Calculated properties

Crystal	Symmetry	Case	Method	Result
WPt3	I4/mmm	at 5 GPa	HSE06	density of states within about 0.2 eV of the Fermi level 0.497 states/eV per atom; mean Fermi velocity 5.599 10⁵ m/s
Ni$_2$LaMgP$_2$	P$\bar{3}$m1	-	r2SCAN+rVV10	density of states within about 0.2 eV of the Fermi level 0.467 states/eV per atom
SnGe	P$\bar{6}$m2	-	r2SCAN	density of states within about 0.2 eV of the Fermi level 0.026 states/eV per atom
Pt$_5$Mn	Cmmm	(010) plane strained biaxially by -2%	PBEsol	density of states within about 0.2 eV of the Fermi level 1.058 states/eV per atom; spin polarisation near the Fermi level 22.46 %; largest spin moment on one atom 3.712 μB; energy relative to the unstrained cell 13.24 meV/atom; mean in-plane stress, positive in tension -7.386 GPa
Al$_4$Au$_3$La$_2$Ge	P$\bar{4}$m2	-	LAK	density of states within about 0.2 eV of the Fermi level 0.350 states/eV per atom
PbNi$_2$Ti	Fm$\bar{3}$m	-	LDA	density of states within about 0.2 eV of the Fermi level 0.635 states/eV per atom; mean Fermi velocity 3.178 10⁵ m/s; shear modulus (Hill average) 27.33 GPa; Young's modulus (Hill average) 78.08 GPa; elastic constant C11 196.2 GPa; elastic constant C12 174.8 GPa
Mo$_5$NbTi$_4$	P4/mmm	-	PBEsol	density of states within about 0.2 eV of the Fermi level 1.445 states/eV per atom
Mo$_4$WNb$_2$	R3m	-	HSEsol	density of states within about 0.2 eV of the Fermi level 0.372 states/eV per atom
PtRuO$_4$	Cmmm	2 GPa	optPBE-vdW	density of states within about 0.2 eV of the Fermi level 0.681 states/eV per atom
CrVB$_2$	Amm2	2.5 GPa	r2SCAN	density of states within about 0.2 eV of the Fermi level 0.515 states/eV per atom; mean Fermi velocity 3.696 10⁵ m/s
Zr$_2$MgSi	P4/mmm	-	MS2	density of states within about 0.2 eV of the Fermi level 0.848 states/eV per atom; mean Fermi velocity 3.675 10⁵ m/s
Ca2PdAu	P21/m	-	r2SCAN	density of states within about 0.2 eV of the Fermi level 0.347 states/eV per atom